Calculations on AmMnO$_{6}$RaSr (F-43m) with r²SCAN+U yield an E above hull of 75 meV/atom, a D$_{calc}$ of 8.39 g cm⁻³ and a SOC-corrected formation energy of -2.813 eV atom⁻¹.

Calculations on ordered Sr$_{0.5}$Ca$_{0.5}$O$_{2}$ (C2) with r²SCAN+rVV10 yield a formation enthalpy of -2.18 eV atom⁻¹.

With r²SCAN, we obtain for Sc$_{2}$SrZn$_{9}$ (R-3m) a volume-normalized absorption cross section of a small nanosphere in water (400–700 nm) of 19 μm²/μm³ and a volume-normalized absorption cross section of a small nanosphere in water (700–1350 nm) of 4.9 μm²/μm³.

With MS1, we obtain for Mg3Y (Pm-3m) a volume of 25.5 Å^3/atom.

Calculations on a PtSi/Si(001) stack, with Al segregated at the interface with r²SCAN yield an areal energy density of the interface of 0.63 J/m².

Calculations on K$_{2}$O$_{6}$OsRb$_{3}$ (C2/m) with r²SCAN yield a mean Bader basin volume V$_{Bader}$ of Rb of 24.8 Å^3, a mean Bader basin volume V$_{Bader}$ of K of 18.7 Å^3, a mean Bader basin volume V$_{Bader}$ of Os of 9.8 Å^3 and a mean Bader basin volume V$_{Bader}$ of O of 15.2 Å^3.

Calculations on ordered Pb$_{2}$Cu$_{2}$Te$_{0.5}$S$_{0.5}$Se$_{2}$ (P-1) (-1.2% isotropic strain within the (100) plane) with vdW-DF3-opt2 yield a volume of 23.0 Å^3/atom.

Calculations on F$_{6}$MnTl$_{2}$ (Fm-3m) with r²SCAN+U yield an E above hull of 6 meV/atom, a D$_{calc}$ of 6.28 g cm⁻³ and a SOC-corrected formation energy of -2.351 eV atom⁻¹.

In experiments on unstrained Ga2O3 (C2/m), the band gap is 4.9 eV (direct). With B3PW91, we obtain for beta-Ga$_{2}$O$_{3}$ (+2.4% isotropic strain within the (100) plane) a calculated band gap of 4.24 eV.

Calculations on an amorphous Al$_{0.6}$Sc$_{0.4}$O$_{1.5}$ gate dielectric on 4H-SiC with r²SCAN with hybrid band edges (remark: a learned potential made the glass) yield a valence-edge offset (barrier for holes from 4H-SiC into Al$_{0.6}$Sc$_{0.4}$O$_{1.5}$) of 2.435 eV.

With the bands' velocities (r²SCAN, with PBEsol's spin-orbit correction), we obtain for C$_{2}$Hf$_{3}$Te (P6$_{3}$/mmc) (spin-orbit: if heavy) an intraband plasma energy at the r2SCAN level of 3.06 eV.

With r²SCAN+rVV10 with HSE06 band edges, we obtain for ordered Mg$_{0.75}$Hg$_{0.25}$Se (Pmn2$_{1}$) a p-type pinning level above the valence band edge of 0.24 eV and an n-type doping limit below the CBM of 0.07 eV.

Measurements on Na2O5Si2 (P21/c) find a density of 2.57 g/cm³ (low-temperature form). With r²SCAN, we obtain for Na$_{2}$O$_{5}$Si$_{2}$ (P2$_{1}$/c) an E above hull of 0.0 meV/atom, a cohesive energy per atom of 5.58 eV atom⁻¹ and a D$_{calc}$ of 2.60 g cm⁻³.

With r²SCAN, we obtain for Ca2ZnRhO6 (C2/m) a hole mass 12° off the bc-plane normal of 2.2 m_e, an effective mass of holes in the b direction of 2.3 m_e and a hole effective mass at 12° from the c axis of 3.7 m_e.

With r²SCAN with HSE06 band edges, we obtain for V$_{\mathrm{O}}$ in M-type O$_{4}$TaY (Wyck. 8f, x/a = 0.24, y/b = 0.47, z/c = 0.21) an E(2-/-) - E$_{VBM}$ of 5.61 eV and an E$_{CBM}$ - E(2-/-) of 0.11 eV.

With r²SCAN, we obtain for Ga$_{2}$O$_{8}$Si$_{2}$Sr (C2/c) an E above hull of 19 meV/atom, a cohesive energy per atom of 5.81 eV atom⁻¹ and a D$_{calc}$ of 3.74 g cm⁻³.